Calculated properties

formula, space group, functional, result
IrPSe, P213, PET-OMat-S (machine-learned potential), volume of the conventional unit cell (Z = 4) 200.6 Å³
rhombohedral KO3I, -, SCAN, cell volume (hexagonal axes) 258.0 Å³; number of atoms in the cell 15; volume per atom 17.20 Å³
zinc hafnium nitride (ZnHfN2), P3m1, HSE06, cell volume V (Z = 1) 48.40 Å³; volume per atom 12.10 Å³
thulium cobalt silicide (TmCoSi2), Cmcm, r²SCAN, unit cell volume 249.8 Å³; number of atoms in the cell 16; volume per atom 15.61 Å³
ruthenium silicide (RuSi2), I4/mcm, HSE06, volume of the unit cell (Z = 4) 165.4 Å³; volume per atom 13.79 Å³
Lu-Ni compound LuNi, Cmcm, PBE, cell volume 151.0 Å³; number of formula units Z 4; volume per atom 18.87 Å³
Rb2TbHoO4, P2/m, r²SCAN, unit-cell volume 136.4 Å³; number of formula units Z 1; volume per atom 17.05 Å³
palladium silver telluride (Pd3AgTe), P21/m, r²SCAN, cell volume V 171.6 Å³; number of atoms in the cell 10; volume per atom 17.16 Å³